Formula, Space group, System, Functional, Volume [Å³/atom]
RhCu5, P2/m, -, MACE-MPA-0 (machine-learned potential), 13
Pt2Au, P-3m1, -, rVV10+SOC, 17
BaCuPS4, I-4, -, r2SCAN0, 26
YZrRhCu, F-43m, -, r²SCAN, 19
BaPtGa, P213, -, r²SCAN, 27
RbAu3Sn, R3m, -, SevenNet-0 (machine-learned potential), 30
SnZn3Se3Te, P3m1, -, PET-OMat-S (machine-learned potential), 28
Rh5TlAl4, P4/mmm, -, HSE03, 14
C9H13F6N2O2PRu, P1, -, r2SCAN+rVV10, 9
Ga5N2PAs2, Imm2, -, PET-MAD-S 1.6 (machine-learned potential), 17
PbPd6Bi, P4/mmm, -, BEEF-vdW, 18
Cd3SbBr3, Pm-3m, -3.6% biaxial strain in the (111) plane, PBEsol, 27
LaCoRhGa2, P21/m, -, r²SCAN, 18
VP2, C2/m, +1.6% uniaxial strain along [001], HSE06, 13
ZrAgB, R3m, -, r²SCAN, 15
NaPuMoO4(SeO4), I-4, -, r2SCAN+U, 13